Calculated properties

C12H7Cl2NO6 (space group #7) / r²SCAN+rVV10 / energy above the hull (EAH) 274 meV per atom / atomisation energy per atom 5.18 eV per atom / density ρ 1.82 g/cm^3
YPtSb (space group F-43m) / DFT-r2SCAN / energy above the hull (EAH) 0.0 meV per atom / atomisation energy per atom 5.47 eV per atom / density ρ 9.44 g/cm^3 / formation enthalpy with spin-orbit coupling -1.337 eV per atom
EuH2O7P2 (space group #15) / DFT-r2SCAN / energy above the hull (EAH) 42 meV per atom / atomisation energy per atom 5.08 eV per atom / density ρ 3.45 g/cm^3
Cs4ZnGe2O7 (space group P-1) / DFT-r2SCAN / energy above the hull (EAH) 50 meV per atom / atomisation energy per atom 4.08 eV per atom / density ρ 4.55 g/cm^3
C21H17N (space group P-1) / r²SCAN+rVV10 / energy above the hull (EAH) 158 meV per atom / atomisation energy per atom 5.29 eV per atom / density ρ 1.30 g/cm^3
CH2N4 (space group #1) / r²SCAN+rVV10 / energy above the hull (EAH) 330 meV per atom / atomisation energy per atom 4.36 eV per atom / density ρ 1.66 g/cm^3
SrCaCdF6 (space group P-31c) / DFT-r2SCAN / energy above the hull (EAH) 99 meV per atom / atomisation energy per atom 4.70 eV per atom / density ρ 3.90 g/cm^3
RaSrCu2O4 (space group P4/mmm) / r²SCAN+U / energy above the hull (EAH) 51 meV per atom / density ρ 7.17 g/cm^3 / formation enthalpy with spin-orbit coupling -1.846 eV per atom